Simulation summary

Cu₃RbS₂ (C2/m, monoclinic) / r2SCAN / unit cell volume (24 atoms) 446.6 Å³
InNaSe₂ (R3̄m, rhombohedral) / PET-OMat-S (machine-learned potential) / unit-cell volume (hexagonal axes, Z = 3) 299.6 Å³
PtCaGe₃ (I4mm, tetragonal) / r2SCAN / volume of the conventional unit cell 198.0 Å³ / number of atoms in the cell 10
C₁₁H₆O₃ (C2/c, monoclinic) / r2SCAN+rVV10 / cell volume V (160 atoms) 1592 Å³